Formula	Symmetry	Method	Remark	Result
PtNiCl6	#163	r2SCAN+U+rVV10	-	mean Bader charge (Ni) 1.16 e; mean Bader charge (Pt) 1.07 e; mean Bader charge (Cl) -0.37 e
Rb3MnSc3Te8	R-3m	r2SCAN+rVV10	-	plasma frequency 1.83 eV; rms Fermi velocity 4.36 ×10⁵ m/s; resistivity times mean free path 65.6 ×10⁻¹⁶ Ω m²; lowest plasma frequency 0.26 eV; highest plasma frequency 2.23 eV; resistivity times mean free path along best axis 44.0 ×10⁻¹⁶ Ω m²
Zr3HfSc2N6	#12	r²SCAN	-	resistivity times mean free path along worst axis 11.8 ×10⁻¹⁶ Ω m²
SrTeO4	#60	r²SCAN	-	gap slope with pressure 43.7 meV/GPa; calculated gap slope with log volume -3.61 eV; calculated least direct gap slope with log volume -3.51 eV; hydrostatic bulk modulus 82.6 GPa
glassy C0.92H0.08 (ρ = 3.156 g/cm³)	-	r2SCAN+rVV10	a learned potential made the glass; the glass is under strong stress; this method failed its lab check; its conductivities tend to be low	Allen-Feldman thermal conductivity (100 K) 0.449 W/(m K); Allen-Feldman thermal conductivity (150 K) 0.916 W/(m K); Allen-Feldman thermal conductivity (200 K) 1.42 W/(m K); Allen-Feldman thermal conductivity (250 K) 1.89 W/(m K); Allen-Feldman thermal conductivity (400 K) 2.97 W/(m K); Allen-Feldman thermal conductivity (500 K) 3.42 W/(m K)
Ga2Se5	#34	r2SCAN+rVV10	-	density 4.97 g/cm³; energy above competing phases 20 meV/atom; cohesive energy 3.27 eV/atom
Cu2CaSb2	#129	r²SCAN	-	mean Bader basin volume (Ca) 15.1 Å³; mean Bader basin volume (Cu) 16.7 Å³; mean Bader basin volume (Sb) 29.6 Å³
UNaK2Cl6	#14	r2SCAN+U	-	formation energy -2.23 eV per atom